1. thallium barium protactinium selenide (Tl2BaPaSe4) (space group P2/m): r2SCAN+rVV10 magnetic moment 1.00 μB per formula unit
2. tetragonal antiperovskite Mn3GeN (space group I4/mcm): GGA-PBE magnetic moment 1.6 μB per formula unit
3. Fr2SiS3 (space group C2/m): r2SCANh magnetic moment 0.00 μB per formula unit
4. LiZnSiPN4 (space group Pc): r2SCAN+rVV10 magnetic moment 0.00 μB per formula unit
5. Si3P4 (space group I-42m): r²SCAN magnetic moment 0.00 μB per formula unit
6. Ba4BiSb3O12 (space group R-3): r²SCAN magnetic moment 0.00 μB per formula unit
7. thallium perrhenate (TlReO4) (space group Pbcn): r2SCAN+rVV10 magnetic moment 0.00 μB per formula unit
8. PbF2 (space group I4/mmm): GGA-PBE magnetic moment 0.00 μB per formula unit
9. strontium vanadium rhenium oxide (SrVReO6) (space group P4/nmm): r2SCAN+U magnetic moment 0.32 μB per formula unit
10. yttrium aluminum nitride (YAl2N3) (space group Cmc2_1): r²SCAN magnetic moment 0.00 μB per formula unit
11. niobium technetium oxide (NbTcO4) (space group P-42_1m): r²SCAN magnetic moment 0.00 μB per formula unit
12. Co-Cu compound CoCu (space group P3m1): r²SCAN magnetic moment 1.78 μB per formula unit
13. neptunium iridium germanide (Np2Ir3Ge) (space group P6_3/mmc): r²SCAN magnetic moment 0.00 μB per formula unit
14. AuAsTe (space group Pca2_1): r²SCAN magnetic moment 0.00 μB per formula unit
15. V3MoS5Se3 (space group P3m1): GGA-PBEsol (remark: another spin order may be lower) magnetic moment 2.46 μB per formula unit
16. 2H-CuScO2 (space group P63/mmc): r²SCAN magnetic moment 0.00 μB per formula unit
17. MnPd (space group R-3m): GGA-PBE (remark: not the ground state) magnetic moment 4.20 μB per formula unit
18. sodium copper phosphide (NaCu2P) (space group Cmcm): GGA-PBEsol magnetic moment 0.00 μB per formula unit
19. hafnium monoxide (HfO) (space group Fm-3m): r²SCAN magnetic moment 0.00 μB per formula unit
20. barium iridium scandium oxide (Ba2IrScO6) (space group Fm-3m): PBEsol+SOC (remark: doubtful: a missing or small moment may come from starting with too little spin, or none) magnetic moment 0.01 μB per formula unit
21. manganese magnesium indium carbide (Mn6MgInC2) (space group Fm-3m): GGA-PBEsol (remark: another spin order may be lower) magnetic moment 9.52 μB per formula unit
22. NiTcF6 (space group P42nm): r²SCAN magnetic moment 1.00 μB per formula unit
23. Nb4S5 (space group R3m): r2SCAN+rVV10 magnetic moment 0.00 μB per formula unit
24. Mn-Co-Ga compound MnCo4Ga (space group P3m1): r²SCAN magnetic moment 9.99 μB per formula unit